* MgTi<sub>2</sub>VO<sub>6</sub> [R3, rhombohedral]: r2SCAN+U shear modulus 86.7 GPa, Young's modulus 225 GPa, Poisson ratio 0.30, density 4.30 g/cm³, hydrostatic bulk modulus 185 GPa, universal anisotropy index 0.06
* CdS/HgMgS (Hg fraction 0.25) heterojunction, coherently strained to (001)-oriented InP: HSE06 with spin–orbit coupling electron barrier from the first layer into the second 0.462 eV, hole barrier from the first layer into the second 0.201 eV, calculated first layer's gap 2.092 eV, calculated second layer's gap 2.755 eV
* Nb<sub>7</sub>S<sub>12</sub> [C2/m, monoclinic]: r2SCAN+rVV10 mean Bader basin volume (Nb) 13.0 Å³, mean Bader basin volume (S) 22.2 Å³
* Ni<sub>2</sub>Si [Pmmn, orthorhombic]: DFT-r2SCAN bulk modulus 213 GPa [observed: Ni2Si (orthorhombic Pbnm, Pnma): bulk modulus 147 GPa (x-ray diffraction)]
* IrTaO<sub>4</sub> [I4<sub>1</sub>md, tetragonal]: DFT-r2SCAN static permittivity 23
* CsCoS<sub>2</sub> [C2/m, monoclinic]: r2SCAN+rVV10 distance to the next valence band of its spin 0.00 eV
* ordered BaHf<sub>0.5</sub>Zr<sub>0.5</sub>S<sub>3</sub> [Fm-3m, cubic], positive charge carriers (holes): r2SCAN with spin–orbit coupling (remark: The undoped crystal's own electrons and holes change the coefficient by 10 μV/K or more up to 10¹⁹ per cm³ at 900 K, and the second set's often at heavier doping and lower temperature too. Those values, of which some even have their sign reversed, hang on the gap, and on giving electrons and holes the same relaxation time. r2SCAN usually makes a gap too narrow. HSE06 gives these bands a gap of 1.25 eV) Seebeck coefficient at 900 K (doping 1e+18 per cm³) -55 μV/K, Seebeck coefficient at 900 K (doping 1e+19 per cm³) 512 μV/K, Seebeck coefficient at 900 K (doping 1e+20 per cm³) 368 μV/K, Seebeck coefficient at 900 K (doping 1e+21 per cm³) 176 μV/K
* Bi2B8O15 [P-1], holes: HSE06 with spin–orbit coupling Seebeck coefficient at 900 K (doping 1e+18 per cm³) 658 μV/K, Seebeck coefficient at 900 K (doping 1e+19 per cm³) 460 μV/K, Seebeck coefficient at 900 K (doping 1e+20 per cm³) 264 μV/K, Seebeck coefficient at 900 K (doping 1e+21 per cm³) 97 μV/K
* Sr(OH)<sub>2</sub> [Pnma, orthorhombic], H vacancy defect (Vac<sub>H</sub>), direct coordinates 0.41 0.25 0.19, Wyckoff symbol 4c: r2SCAN with HSE06 band edges zero phonon line (electron capture at charge 0) 3.55 eV, relaxation energy (electron capture at charge 0) 1.47 eV, mean phonon energy (electron capture at charge 0) 53 meV, lower bound on the Huang Rhys factor (electron capture at charge 0) 27.8, classical barrier to nonradiative capture (electron capture at charge 0) 0.74 eV, emission peak if radiative (electron capture at charge 0) 2.08 eV
* L10 MnIr [P4/mmm, tetragonal]: DFT-r2SCAN interband ε2 (3 eV) 29, interband ε2 (5 eV) 7.4
* KCr<sub>3</sub>O<sub>8</sub> [C2/m, monoclinic]: r2SCAN+U mean electron mass 5.00 electron masses
* Cs<sub>4</sub>HBr<sub>2</sub>F [P2/m, monoclinic]: r2SCAN+rVV10 electron mass (along b) 0.56 m_e, electron mass (at 13° from [101]) 0.61 m_e, electron mass (at 12° from [10−1]) 0.97 m_e
* AlSiTe [R-3m, rhombohedral]: r2SCAN and r2SCAN+rVV10 highest polar longitudinal frequency 450 cm-1
* ScSH [P-6m2, hexagonal]: HSEsol calculated smallest direct gap 1.551 eV
* Ca<sub>3</sub>HfSnO<sub>7</sub> [I4mm, tetragonal]: evGW0@r2SCAN calculated band gap 5.1 eV
* NdCo2Ge2 [I4/mmm]: DFT-r2SCAN interband ε2 (3 eV) 10, interband ε2 (5 eV) 10